r2SCAN+U predicts that Ca2MnAsO6 [#11] has an elastic constant (C46) of 7.8 GPa.
r2SCAN+rVV10 predicts that SrPaCl6 [R-3] has an elastic constant (C15) of -3.8 GPa.